Computed values

| crystal | space group | theory | remark | result |
|---|---|---|---|---|
| monoclinic HgTeS₂ | C2/m | LDA | doubtful: it relaxed to a cell whose proportions differ from the given one's by over 8% | cell volume V 186.3 Å³; number of atoms in the cell 8 |
| CsReCl6 | R-3m | MACE-MPA-0 (machine-learned potential) | - | cell volume V (hexagonal axes) 784.4 Å³; number of atoms in the cell 24 |